Calculated properties

compound & symmetry & case & functional & result \\
\hline
Co₇Ga & Fm3̄m & - & DFT (LDA) & net magnetic moment μ 1.21 Bohr magnetons per atom \\
CuITe₂(100) slab & P2₁/c & terminated by I over Cu & r2SCAN+rVV10 & outward shift δz of outer I atoms with respect to mid-slab 0.09 angstrom \\
Pb(001)/V₂C(110) interface & - & - & r2SCAN+rVV10 & interface separation energy 2.13 J m-2; work of adhesion (lesser of the work of separation and twice the metal surface energy) 0.933 J m-2; θc 0 °; separation between the metal and substrate slabs 1.76 angstrom \\
FrRbAg2Po2 & P-3m1 & - & r2SCAN+rVV10 & electron occupation of the 4p subshell per rubidium atom 6.0; barycentre of the filled part of the Rb 4p band referenced to the valence band edge Ev -11.56 eV; electron occupation of the 4d subshell per silver atom 9.9; barycentre of the filled part of the Ag 4d band referenced to the valence band edge Ev -4.24 eV; electron occupation of the 6p subshell per polonium atom 5.0; barycentre of the filled part of the Po 6p band referenced to the valence band edge Ev -1.98 eV \\